Calculated properties

| compound | space group | functional | result |
|---|---|---|---|
| Mo₃Co | Pm3̄n | MACE-MPA-0 (machine-learned potential) | wavenumber of the lowest-lying optical phonon at the Brillouin zone centre (negative if imaginary) 105.9 cm^-1 |
| NaLiInSbS₄ | P2/m | PET-OMAD-S (machine-learned potential) | wavenumber of the lowest-lying optical phonon at the Brillouin zone centre (negative if imaginary) 58.77 cm^-1 |
| InPS₂Se₂ | C2 | DFT-PBEsol | wavenumber of the lowest-lying optical phonon at the Brillouin zone centre (negative if imaginary) 49.63 cm^-1; direction-averaged optical dielectric constant 6.973; average κ_L at 300 K 1.441 W m⁻¹ K⁻¹; direction-averaged lattice contribution to the thermal conductivity at 300 K with every element isotopically pure 1.456 W m⁻¹ K⁻¹; long-wavelength refractive index n_∞ averaged over polarisation directions 2.641 |
| Cs₂SiGeH₆ | Pm | DFT-PBEsol | wavenumber of the lowest-lying optical phonon at the Brillouin zone centre (negative if imaginary) 34.48 cm^-1; direction-averaged optical dielectric constant 3.753; long-wavelength refractive index n_∞ averaged over polarisation directions 1.937 |